Computed values

Formula  Symmetry  Theory  Result
Fe2NiPd  No. 139  r²SCAN  energy above hull (E_hull) 30 meV atom⁻¹; atomization energy per atom 4.61 eV per atom; D(E_F) 0.62 per eV per atom; band value of the electronic specific heat coefficient 5.88 mJ/(mol K²); density 9.22 g/cc
MgInSn  P2/m  r²SCAN  energy above hull (E_hull) 99 meV atom⁻¹; atomization energy per atom 2.49 eV per atom; D(E_F) 0.43 per eV per atom; band value of the electronic specific heat coefficient 3.06 mJ/(mol K²); density 5.82 g/cc; spin-orbit-corrected formation energy per atom -0.032 eV per atom
CrRh3Ga2  No. 65  r²SCAN  energy above hull (E_hull) 27 meV atom⁻¹; atomization energy per atom 4.81 eV per atom; D(E_F) 0.68 per eV per atom; band value of the electronic specific heat coefficient 9.60 mJ/(mol K²); density 10.15 g/cc
KNpS3  No. 221  r2SCAN+rVV10  energy above hull (E_hull) 186 meV atom⁻¹; atomization energy per atom 4.47 eV per atom; D(E_F) 0.42 per eV per atom; band value of the electronic specific heat coefficient 4.95 mJ/(mol K²); density 4.53 g/cc; spin-orbit-corrected formation energy per atom -1.476 eV per atom
Ti4MnPt5  No. 47  r²SCAN  energy above hull (E_hull) 21 meV atom⁻¹; atomization energy per atom 5.97 eV per atom; D(E_F) 0.59 per eV per atom; band value of the electronic specific heat coefficient 14.0 mJ/(mol K²); density 13.3 g/cc; spin-orbit-corrected formation energy per atom -0.924 eV per atom
VNi6Cu  No. 187  r²SCAN  energy above hull (E_hull) 67 meV atom⁻¹; atomization energy per atom 4.61 eV per atom; D(E_F) 0.80 per eV per atom; band value of the electronic specific heat coefficient 15.04 mJ/(mol K²); density 9.00 g/cc
EuNi2PH  No. 63  r²SCAN  energy above hull (E_hull) 0.0 meV atom⁻¹; atomization energy per atom 4.20 eV per atom; D(E_F) 0.56 per eV per atom; band value of the electronic specific heat coefficient 6.60 mJ/(mol K²); density 7.87 g/cc
ordered Ta0.5Nb0.5Au2  No. 65  r²SCAN  energy above hull (E_hull) 15 meV atom⁻¹; atomization energy per atom 4.80 eV per atom; D(E_F) 0.58 per eV per atom; band value of the electronic specific heat coefficient 4.11 mJ/(mol K²); density 16.85 g/cc; spin-orbit-corrected formation energy per atom -0.144 eV per atom
LaZr2Sn  Cmcm  r²SCAN  energy above hull (E_hull) 0.0 meV atom⁻¹; atomization energy per atom 5.16 eV per atom; D(E_F) 0.81 per eV per atom; band value of the electronic specific heat coefficient 7.64 mJ/(mol K²); density 6.53 g/cc; spin-orbit-corrected formation energy per atom -0.516 eV per atom
Li2CoIn8  P4/mmm  r²SCAN  energy above hull (E_hull) 23 meV atom⁻¹; atomization energy per atom 2.59 eV per atom; D(E_F) 0.35 per eV per atom; band value of the electronic specific heat coefficient 9.1 mJ/(mol K²); density 6.88 g/cc
ordered Ba0.5Sr0.5Pt  No. 187  r²SCAN  energy above hull (E_hull) 16 meV atom⁻¹; atomization energy per atom 4.68 eV per atom; D(E_F) 0.23 per eV per atom; band value of the electronic specific heat coefficient 1.06 mJ/(mol K²); density 8.79 g/cc; spin-orbit-corrected formation energy per atom -0.827 eV per atom
Ti3Fe3Ge2Si  No. 189  r²SCAN  energy above hull (E_hull) 0.0 meV atom⁻¹; atomization energy per atom 5.07 eV per atom; D(E_F) 0.50 per eV per atom; band value of the electronic specific heat coefficient 10.53 mJ/(mol K²); density 6.52 g/cc
Ni21Zn2B20  No. 139  r²SCAN  energy above hull (E_hull) 0.0 meV atom⁻¹; atomization energy per atom 5.48 eV per atom; D(E_F) 0.27 per eV per atom; band value of the electronic specific heat coefficient 27.9 mJ/(mol K²); density 7.28 g/cc
SrCuIrO5  C2/c  r2SCAN+U  energy above hull (E_hull) 49 meV atom⁻¹; D(E_F) 0.04 per eV per atom; band value of the electronic specific heat coefficient 0.80 mJ/(mol K²); density 6.91 g/cc; spin-orbit-corrected formation energy per atom -1.460 eV per atom
Ca2NiO4  No. 139  r2SCAN+U  energy above hull (E_hull) 70 meV atom⁻¹; D(E_F) 0.47 per eV per atom; band value of the electronic specific heat coefficient 7.70 mJ/(mol K²); density 4.20 g/cc
Ca2Ir2Zn3Al  No. 8  r²SCAN  energy above hull (E_hull) 100 meV atom⁻¹; atomization energy per atom 3.79 eV per atom; D(E_F) 0.44 per eV per atom; band value of the electronic specific heat coefficient 8.24 mJ/(mol K²); density 7.39 g/cc; spin-orbit-corrected formation energy per atom -0.471 eV per atom